First-principles data

When CrSrTeO6 (space group P-31c) is calculated with r2SCAN, the total spin moment is 0.00 μB per formula unit.
We ran r²SCAN+rVV10 on Bi2CdSr2 (space group Cmc21) and found that its total spin moment is 0.00 μB/formula unit.
When VMgTl2F6 (space group Fm-3m) is calculated with r²SCAN+U, the total spin moment per formula unit is 3.0 μB.
We ran r2SCAN on Nb2BaRb2O7 (space group I4/mmm) and found that its net magnetic moment is 0.00 μB/formula unit.
When layered perovskite Ta2SrK2O7 is calculated with HSE06, the total magnetic moment is 0.00 μB per formula unit.
When CuCrO(PO4) (space group C2/c) is calculated with r2SCAN, the M_tot is 2.0 μB per formula unit.
We ran r2SCAN on Ca2GaSbO6 (space group P21/c) and found that its total spin moment is 0.00 μB per formula unit.
When Be3B2O3N2 (space group Pmn21) is calculated with PBE, the total spin moment is 0.00 μB/formula unit.
We ran r2SCAN on AuLiCs2I6 (space group I4/mmm) and found that its magnetic moment is 0.00 μB per formula unit.
When NiTcO3 (space group R3c) is calculated with HSE06, the magnetic moment is 0.00 μB per formula unit.
When Ga4ZnMo (space group I4/mmm) is calculated with r2SCAN, the magnetic moment is 0.00 μB/formula unit.
When In2Sc4O9 (space group P-3c1) is calculated with r2SCAN, the total magnetic moment per formula unit is 0.00 μ_B.
We ran r2SCAN on Zr2Nb3Si4 (space group P41212) and found that its net magnetic moment is 0.00 μB per formula unit.
We ran r2SCAN on GaHf3N (space group Cmcm) and found that its net magnetic moment is 0.00 μB/formula unit.
We ran LDA on VPd7 (space group Fm-3m) (remark: another spin order may be lower) and found that its magnetic moment per formula unit is 0.82 μB.
We ran r2SCAN on Hf7AuO16 (space group P1) and found that its net moment per formula unit is 3.00 μB.